Within DD-RSH-CAM with spin-orbit coupling, Be7GeN6 (C222) is found to have a calculated energy by which the lowest direct gap exceeds the band gap with the DD-RSH-CAM functional of 0.08 eV. Within DD-RSH-CAM with spin-orbit coupling, Na₄CdO₃ (Imm2) is found to have a calculated energy by which the lowest direct gap exceeds the band gap with the DD-RSH-CAM functional of 0.00 eV. LuBO3 (P31) was studied in DD-RSH-CAM with spin-orbit coupling, where its calculated energy by which the lowest direct gap exceeds the band gap with the DD-RSH-CAM functional equals 0.05 eV. Al₄Sb₃As (P4̄3m) was studied in DD-RSH-CAM with spin-orbit coupling, where its calculated energy by which the lowest direct gap exceeds the band gap with the DD-RSH-CAM functional equals 0.16 eV. Within DD-RSH-CAM with spin-orbit coupling, MgGeO₃ (C2/m) is found to have a calculated energy by which the lowest direct gap exceeds the band gap with the DD-RSH-CAM functional of 0.00 eV. Within DD-RSH-CAM with spin-orbit coupling, LiSrCaMg2AlN4 (P2/m) is found to have a calculated energy by which the lowest direct gap exceeds the band gap with the DD-RSH-CAM functional of 0.00 eV. Within DD-RSH-CAM with spin-orbit coupling, Sr3CaS4 (Cmmm) is found to have a calculated energy by which the lowest direct gap exceeds the band gap with the DD-RSH-CAM functional of 0.00 eV.